First-principles data

We ran GW (G0W0 from HSE06) on Ag2SnTe2Se [No. 36] and found that its quasiparticle weight at valence top is 0.74 and its quasiparticle weight at conduction bottom is 0.75.